First-principles data

crystal & space group & theory & result \\
\hline
ZnCrO$_4$ & P2$_1$/c & r2SCAN & hole effective mass at 9 degrees from the crystallographic c direction 3.3 m0; hole eff. mass (b direction) 4.0 m0; hole effective mass at 9 degrees from the direction perpendicular to the bc plane 15 m0 \\
Sm2O2S & P-3m1 & r2SCAN & m* of holes parallel to the (001) plane 0.92 m0; m$_h$* along c 3.8 m0 \\
FrK$_5$F$_6$ & C2/m & r2SCAN & m*$_h$ (2° off [10$\bar{1}$]) 12 m0; m*$_h$ (2° off [101]) 26 m0 \\
C$_{20}$H$_{16}$N$_6$O$_8$S$_2$ & P$\bar{1}$ & r²SCAN+rVV10 & m$_h$* (∥ a) 1.7 m0 \\
CaMg$_3$Si$_3$O$_{10}$ & P$\bar{1}$ & r2SCAN & m*$_h$ (4° off [1$\bar{1}$1]) 5.6 m0; m*$_h$ (15° off [11$\bar{1}$]) 26 m0 \\
CsNaMnCl$_4$ & P2$_1$/m & r²SCAN+U+rVV10 & hole eff. mass (b direction) 0.85 m0 \\
LaIrF$_6$ & P$\bar{3}$1c & r2SCAN & m$_h$* along c 9.0 m0 \\
lanthanum plutonium nitride La2PuN4 & Pbam & r2SCAN & m$_h$* along c 3.8 m0 \\
BaW(PO4)2 & C2/m & r²SCAN+U & hole effective mass at 4 degrees from the direction perpendicular to the bc plane 5.5 m0; hole eff. mass (b direction) 8.2 m0; hole effective mass at 4 degrees from the crystallographic c direction 27 m0 \\
TlAl(SO$_4$)$_2$ & P$\bar{3}$m1 & r2SCAN & m* of holes parallel to the (001) plane 2.6 m0; m$_h$* along c 5.2 m0 \\
K$_6$NiSi$_2$O$_8$ & P$\bar{1}$ & r²SCAN+U & m*$_h$ (5° off [1$\bar{1}$$\bar{1}$]) 30 m0 \\
Na2HTeSO5F3 & P21/c & r2SCAN & m*$_h$ (7° off [101]) 11 m0; hole eff. mass (b direction) 16 m0; m*$_h$ (23° off [10$\bar{1}$]) 32 m0 \\
BaSrCu$_2$S$_2$F$_2$ & P4mm & r2SCAN & m* of holes parallel to the (001) plane 0.90 m0 \\
CaCF & C2/m & r2SCAN & m$_h$* (∥ a) 1.8 m0; hole eff. mass (b direction) 2.0 m0 \\
CaAl$_2$Si$_2$O$_7$(OH)$_2$·H$_2$O & Pnma & r2SCAN & hole eff. mass (b direction) 1.5 m0; m$_h$* along c 2.9 m0; m$_h$* (∥ a) 44 m0 \\
Cs$_2$Re$_2$S$_5$ & R$\bar{3}$c & r²SCAN+rVV10 & m$_h$* along c 26 m0 \\
cesium calcium uranium sulfide Cs2Ca2US6 & C2/m & r²SCAN+rVV10 & hole eff. mass (b direction) 1.9 m0; m* of holes at 9° from the a-axis 2.0 m0; m$_h$* (9° from c*) 4.7 m0 \\
K2CoAgH6 & P-3m1 & r2SCAN & m$_h$* along c 5.2 m0 \\
CsK(SH)$_2$ & Pm & r²SCAN+rVV10 & hole eff. mass (b direction) 1.2 m0; m* of holes at 4° from the a-axis 1.4 m0; m$_h$* (4° from c*) 4.4 m0 \\
TlAsO3 & R-3 & r²SCAN+rVV10 & m* of holes parallel to the (001) plane 0.90 m0; m$_h$* along c 0.28 m0 \\
KLiTlBr$_3$ & P2$_1$/m & r²SCAN+rVV10 & hole eff. mass (b direction) 4.7 m0; m*$_h$ (5° off [101]) 9.4 m0 \\
Cs3Eu2I2Br5 & I4/mmm & r²SCAN+rVV10 & m* of holes parallel to the (001) plane 15 m0 \\
ZnMnF$_4$ & P2$_1$/c & r²SCAN+U & m*$_h$ (4° off [10$\bar{1}$]) 12 m0; hole eff. mass (b direction) 17 m0 \\
C$_{15}$H$_{14}$N$_2$O & P$\bar{1}$ & r²SCAN+rVV10 & hole effective mass m$_h$* at 6° from [010] 4.8 m0; hole effective mass at 6 degrees from the crystallographic c direction 14 m0 \\